Computed values

[MACE-MPA-0 (machine-learned potential)] Pd2CuSn in P4/mmm: formation energy from the elements = -0.35 eV per atom
[r²SCAN with HSE06 band edges] La2YRhO6 in P2_1/c, antisite Y on the La sublattice (YLa), growth conditions most conducive to defect formation: defect formation energy with EF halfway between the VBM and CBM = 0.63 eV
[r²SCAN+U shifted to the HSE06 gap] FrCoFeF6 in Imma: refractive index na at 589 nm = 1.60, refractive index for 589 nm light polarised parallel to the b-axis = 1.57, nc(589 nm) = 1.61
[LDA] Pt3Ag in Cmmm: lowest q = 0 optical phonon frequency ν_opt (minus sign if imaginary) = 86.47 cm-1
[HSE06] Ca2PtGe3 in P6/mmm, XPS Ge 3d5/2 signal: binding energy EB (EF = 0) = 28.49 eV
[HSE06] diamond-cubic Ge in Fd-3m, vacancy of Ge next to interstitial O: E(0/-) - E_VBM = 0.30 eV, E_CBM - E(0/-) = 0.45 eV, E(-/2-) - E_VBM = 0.58 eV, E_CBM - E(-/2-) = 0.17 eV
[r²SCAN+U+rVV10] Cs3KCr2Br9 in P-3m1: absolute value of the nuclear quadrupole coupling constant of chromium = 20.1 MHz, highest Cr NQR frequency = 10.1 MHz
[r²SCAN+U] Cu3WO6 in Pa-3: formation energy from the elements = -1.35 eV per atom
[r2SCAN] V4Mo3Al in P4/mmm: number of electrons in occupied 3d states per V atom = 3.9, barycentre of the filled part of the V 3d band referenced to the Fermi energy = -1.71 eV, number of electrons in occupied 4d states per Mo atom = 5.4, barycentre of the filled part of the Mo 4d band referenced to the Fermi energy = -2.26 eV, number of electrons in occupied 3p states per Al atom = 2.5, barycentre of the filled part of the Al 3p band referenced to the Fermi energy = -2.90 eV
[r2SCAN] ScTa3C4 in Cmmm (remark: metallic, and in good metals electrons carry most of the heat): Pugh's ratio B/G = 1.33, P-wave velocity VP = 7.12 km/s, transverse sound velocity = 4.36 km/s, average sound speed v_avg = 4.82 km/s, θ_Debye = 639 K, minimum lattice thermal conductivity κ_min = 1.7 W/mK
[PBEsol] LuBiO4 in C2/c: effective mass of electrons = 0.24 m_e
[r²SCAN+rVV10 with HSE06 band edges] Fm-3m Au(100) on R-3m AgInO2(01-12) (remark: this method failed a lab check: a barrier's change between two metals on one substrate): barrier height ΦBn = 0.267 eV, barrier height ΦBp = 1.35 eV
[r²SCAN + SOC] pyrochlore Pt2In2O7, conduction electrons: (S²σ/τ)_max at room temperature = 19 ×10¹⁰ W/(m K² s), (S²σ/τ)_max at T = 600 K = 26 ×10¹⁰ W/(m K² s), (S²σ/τ)_max at T = 900 K = 27 ×10¹⁰ W/(m K² s)
[r2SCAN] Ru9Rh6PdAu8 in P31m, (0001) facet: H adsorption energy (r2SCAN) = 0.39 eV, ΔE_OOH* (r2SCAN) = 4.64 eV, r2SCAN adsorption energy of H relative to that of OOH = -4.25 eV
[r²SCAN+rVV10] C4H4O2N2 in P2_1/c: number of electrons in occupied 2p states per C atom = 2.5, occupied C 2p band center relative to the valence band maximum = -5.73 eV, number of electrons in occupied 1s states per H atom = 0.6, occupied H 1s band center relative to the valence band maximum = -6.80 eV, number of electrons in occupied 2p states per O atom = 4.5, occupied O 2p band center relative to the valence band maximum = -3.01 eV
[MS-B86bl] CsNO3 in R32: effective mass of electrons = 2.22 m_e